First-principles data

PaRuAs$_{2}$ [#129] was studied in r2SCAN meta-GGA, where its unit cell volume equals 152.5 Å³, its number of atoms in the cell equals 8 and its volume per atom equals 19.06 Å³.